SnBr2 in Pnma, No. 62
functional: a fit to the RPA's screening (on r²SCAN's bands)
inverse screening length: 1.17 Å⁻¹

NaYCdF6 in P3, No. 143, (11-20) slab, against: GaAs
functional: HSE06, with the vacuum from r²SCAN+rVV10
surface HSE06 ionization potential: 10.22 eV
surface electron affinity χ calculated with HSE06: 2.66 eV